First-principles data

film of cadmium selenide (10-10) (P6_3mc) on lithium selenide (111) (Fm-3m) | r2SCAN+rVV10 | interface separation energy: 0.522 J m⁻² | shortest interatomic distance across the interface: 2.44 Å | interface dipole: 1.66 eV
film of MgAl2C2 (0001) (P-3m1) on titanium dioxide (110) (P4_2/mnm) | r2SCAN+rVV10 | interface separation energy: 1.14 J m⁻² | shortest interatomic distance across the interface: 1.87 Å | interface dipole: -1.04 eV
P63/mmc MnAs(10-10) on Im-3m Nb(110) | r2SCAN+rVV10 | interface separation energy: 2.96 J m⁻² | shortest interatomic distance across the interface: 2.50 Å | work function of the film minus that of the substrate: 0.192 eV
film of LaMg3 (110) (Fm-3m) on yttrium orthoaluminate (001) (Pnma) | r2SCAN+rVV10 (remark: this method failed a lab check: work of separation) | interface separation energy: 1.82 J m⁻²
film of neodymium hexaboride (111) (Pm-3m) on molybdenum monocarbide (10-11) (P-6m2), coincidence cell 2 | r2SCAN+rVV10 | interface separation energy: 2.71 J m⁻² | shortest interatomic distance across the interface: 1.65 Å | work function of the film minus that of the substrate: 0.144 eV
rock salt-structured titanium nitride (001) with an osmium (0001) overlayer | r2SCAN+rVV10 | work of interfacial separation per unit area: 2.74 J m⁻² | W_adh (upper limit 2 × metal surface energy): 2.74 J m⁻² | equilibrium contact angle: 104 degrees | interlayer distance at the interface: 2.28 Å
Ag(111) on Sr2TiO4(001) (K2NiF4 structure) | r2SCAN+rVV10 (remark: this method failed a lab check: a work of adhesion's change between two substrates) | work of interfacial separation per unit area: 0.71 J m⁻² | W_adh (upper limit 2 × metal surface energy): 0.71 J m⁻² | equilibrium contact angle: 115 degrees
film of barium oxide (100) (Fm-3m) on indium vanadate (011) (Cmcm) | r2SCAN+rVV10 | interface separation energy: 0.592 J m⁻² | shortest interatomic distance across the interface: 2.67 Å | interface dipole: -1.88 eV
film of titanium hydride (101) (I4/mmm) on cadmium chloride (0001) (R-3m) | r2SCAN+rVV10 (remark: this method failed a lab check: work of separation) | interface separation energy: 0.244 J m⁻²
Pm-3m Ba3SnO(110) on Fm-3m TaN(100) | r2SCAN+rVV10 | interface separation energy: 0.765 J m⁻² | shortest interatomic distance across the interface: 2.73 Å | work function of the film minus that of the substrate: -1.34 eV
film of chrome carbide (001) (Pnma) on lead titanate (100) (Pm-3m) | r2SCAN+rVV10 (remark: this method failed a lab check: work of separation) | interface separation energy: 3.17 J m⁻²
silica (0001) (quartz type) with an iridium (111) overlayer | r2SCAN+rVV10 (remark: this method failed a lab check: a work of adhesion's change between two substrates) | work of interfacial separation per unit area: 0.37 J m⁻² | W_adh (upper limit 2 × metal surface energy): 0.37 J m⁻² | equilibrium contact angle: 151 degrees